First-principles data

rev-vdW-DF2 gives PbGeO2 in P4/nmm, no. 129 a conventional cell volume (8 atoms) of 141.0 Å³ and a volume per atom of 17.62 Å³.
DFT-HSE06 gives TaTeS3 in Ama2 a unit-cell volume of 541.2 Å³, a number of formula units Z of 4 and a volume per atom of 27.06 Å³.
DFT-PBEsol gives CdZnTe2 in P3m1, no. 156 a unit cell volume of 127.3 Å³, a number of atoms in the cell of 4 and a volume per atom of 31.83 Å³.
DFT-r2SCAN gives PbSc2O2 in I4/mmm, no. 139 a unit cell volume (Z = 2) of 174.6 Å³.
DFT-r2SCAN predicts that BaLa3Cu4O12 in Im-3 has a unit cell volume (Z = 2) of 462.0 Å³.
DFT-PBEsol predicts that LiSnS2 in R-3m, no. 166 has a cell volume (hexagonal axes) of 226.5 Å³ and a number of atoms in the cell of 12.
DFT-r2SCAN gives VB3 in C2/m, no. 12 a volume of the conventional unit cell of 120.5 Å³, a number of formula units Z of 4 and a volume per atom of 7.530 Å³.
r2SCAN+SOC gives TaRhZn2 in Cmm2 a unit cell volume (8 atoms) of 118.1 Å³ and a volume per atom of 14.76 Å³.
r2SCAN+U+rVV10 gives Bi2Fe2O5 in I4/mmm, no. 139 a unit cell volume (Z = 2) of 256.9 Å³ and a volume per atom of 14.27 Å³.
vdW-DF-C09 gives 2H-SnS2 in P-3m1, no. 164 a unit cell volume of 67.50 Å³, a number of formula units Z of 1 and a volume per atom of 22.50 Å³.
r2SCAN+rVV10 gives CsCuThSe3 in Cmcm a volume of the conventional unit cell of 723.4 Å³ and a number of atoms in the cell of 24.
DFT-PBEsol gives Sn3NO4F3 in R3, no. 146 a conventional cell volume (hexagonal axes, Z = 3) of 572.4 Å³ and a volume per atom of 17.34 Å³.